Calculated properties

## Cmcm CrB(010)/P41212 TeO2(101) junction
r2SCAN+rVV10 results
shortest interatomic distance across the interface: 1.60 Å
interface dipole barrier: -0.35 eV

## Fm-3m ZrN(100)/I41md NbP(001) junction
r2SCAN+rVV10 results
shortest interatomic distance across the interface: 2.17 Å

## I4/mcm W2B(101)/C2/m In2Si2O7(010) junction
r2SCAN+rVV10 results
shortest interatomic distance across the interface: 1.92 Å
interface dipole barrier: 0.20 eV

## Pm-3m HoTl(110) on Fd-3m La2Hf2O7(110)
r2SCAN+rVV10 results
shortest interatomic distance across the interface: 2.18 Å
interface dipole barrier: 1.35 eV

## I4/mcm Mo5Ge3(110)/Fm-3m HfO2(110) junction
r2SCAN+rVV10 results
shortest interatomic distance across the interface: 2.08 Å
interface dipole barrier: 1.55 eV

## Fm-3m CaO(100) on R-3c LaAlO3(01-12)
r2SCAN+rVV10 results
shortest interatomic distance across the interface: 2.29 Å

## Fd-3m LiZn(110) on I-42d CdSnP2(110)
r2SCAN+rVV10 results
shortest interatomic distance across the interface: 2.40 Å
interface dipole barrier: -0.48 eV

## Fm-3m TiN(100) on I4/mcm TlInSe2(211)
r2SCAN+rVV10 results
shortest interatomic distance across the interface: 2.32 Å
interface dipole barrier: -1.03 eV

## P63/mmc ZrNi3(10-11)/C2/c GdNbO4(110) junction
r2SCAN+rVV10 results
shortest interatomic distance across the interface: 1.93 Å
interface dipole barrier: 2.19 eV

## Fd-3m TiW(100) [bcc (100)]/R-3m CuAlO2(01-12) junction
r2SCAN+rVV10 results
shortest interatomic distance across the interface: 1.90 Å
interface dipole barrier: -0.27 eV

## Fm-3m Pt(110) on Pnma BiCuS2(100), fit 3
r2SCAN+rVV10 results
shortest interatomic distance across the interface: 2.31 Å
interface dipole barrier: 1.17 eV

## P63/mmc C(0001)/F-43m SiC(110) junction
r2SCAN+rVV10 results
shortest interatomic distance across the interface: 3.30 Å
interface dipole barrier: -0.76 eV

## P3121 GeO2(10-11)/Pnma P2O5(100) junction
r2SCAN+rVV10 results
shortest interatomic distance across the interface: 1.55 Å

## I4/mmm WSi2(001) on Fd-3m ZnAl2O4(110)
r2SCAN+rVV10 results
shortest interatomic distance across the interface: 1.66 Å
interface dipole barrier: 0.00 eV

## Cmcm Ta3N5(001)/Fd-3m Si(111) junction
r2SCAN+rVV10 results
shortest interatomic distance across the interface: 1.77 Å

## Fd-3m ZnCr2O4(100)/F-43m GaAs(100) junction
r2SCAN+rVV10 results
shortest interatomic distance across the interface: 1.92 Å

## Pn-3m SiC2N4(110) on Fm-3m NaI(100)
r2SCAN+rVV10 results
shortest interatomic distance across the interface: 2.38 Å

## I41md TaP(001) on Fm-3m LaTe(100)
r2SCAN+rVV10 results
shortest interatomic distance across the interface: 3.18 Å

## Fd-3m LaNi2(110)/F-43m InAs(110) junction
r2SCAN+rVV10 results
shortest interatomic distance across the interface: 2.26 Å
interface dipole barrier: -2.08 eV

## Pm-3m LaPb3(100) on I4/mmm Ba2ZrO4(001)
r2SCAN+rVV10 results
shortest interatomic distance across the interface: 2.32 Å
interface dipole barrier: 2.56 eV

## P63/mmc Er(0001)/Cc Cu2SiS3(010) junction
r2SCAN+rVV10 results
shortest interatomic distance across the interface: 2.57 Å
interface dipole barrier: -1.27 eV

## Cmcm Y3Ge4(001) on R-3m B6P(01-12)
r2SCAN+rVV10 results
shortest interatomic distance across the interface: 2.08 Å
interface dipole barrier: -0.71 eV

## Pbam Ru5Si3(100)/R-3c Al2O3(0001) junction
r2SCAN+rVV10 results
shortest interatomic distance across the interface: 1.85 Å
interface dipole barrier: 0.743 eV

## Fm-3m Cu(110)/I23 Bi12SiO20(110) junction
r2SCAN+rVV10 results
shortest interatomic distance across the interface: 1.92 Å
interface dipole barrier: 0.54 eV